Calculated properties

Compound & Space group & Method & Remark & Result \\
\hline
TaCrN2 & P4/mmm & DFT-PBEsol & another spin order may be lower & magnetic moment 2.29 μB per formula unit \\
RuCo$_2$Ni & Pmm2, #25 & DFT-PBE & another spin order may be lower & total spin moment per formula unit 3.80 μB \\
VMoSe4 & P-6m2 & DFT-PBE & - & magnetic moment 0.89 μB per formula unit \\
Th$_2$B$_2$C$_3$ & C2/m, #12 & DFT-r2SCAN & - & magnetic moment per formula unit 0.00 μB \\
CsInSnTe$_4$ & I$\bar{4}$, #82 & r2SCAN+rVV10 & - & total spin moment 0.00 μB/formula unit \\
Li$_2$BaSe$_2$ & I4/mmm, #139 & DFT-r2SCAN & - & magnetic moment 0.00 μB/formula unit \\
CuSiF$_6$ (cupric hexafluorosilicate) & P$\bar{3}$1c, #163 & mBEEF & another spin order may be lower & total spin moment per formula unit 1.00 μB \\
Sr$_3$Al$_2$Bi$_4$ & C2/c, #15 & DFT-PBE & - & magnetic moment 0.00 μB/formula unit \\
Na$_6$MnTe$_4$ & P6$_3$mc, #186 & r2SCAN+rVV10 & - & total spin moment per formula unit 0.00 μB \\
SrCaVO4 & I4mm & DFT-PBE & other calculations of this phase find no net moment & total spin moment 0.85 μB per formula unit \\
GdRh3B & Pm-3m & DFT-r2SCAN & - & magnetic moment 6.33 μB per formula unit \\
Rh$_3$Pt & I4/mmm, #139 & DFT-r2SCAN & - & total magnetic moment 0.00 μB/formula unit \\
HfMnCo2 & P4/mmm & DFT-r2SCAN & - & magnetic moment 5.10 μB per formula unit \\
Mn2Fe2CoNi3 & Fmmm & DFT-HSE06 & doubtful: the cells may differ in a second way, such as a distortion that only some of them made, so their differences needn't come from the stated change; another spin order may be lower & magnetic moment 2.00 μB per formula unit \\
Fe$_2$Co$_3$PtNi$_2$ & R3m, #160 & DFT-PBE & another spin order may be lower & total magnetic moment per formula unit 11.93 Bohr magnetons \\
Ti7F27 & P1 & r2SCAN+U & the magnetic order is undecided & total magnetic moment per formula unit 1.00 μB \\